Task: estimate the r2SCAN meta-GGA result for Ba₃SrMg₄F₁₆ [Cm].
Answer: density 4.39 g/cm³, energy above competing phases 14 meV/atom and cohesive energy 5.21 eV/atom